DFT results

- InBSbAs (Pmm2): DFT (r2SCAN) volume of the unit cell (Z = 3) 277.4 Å³
- monoclinic SnHgGePAs (Pm): DFT (r2SCAN) conventional cell volume 126.0 Å³, number of atoms in the cell 5, volume per atom 25.19 Å³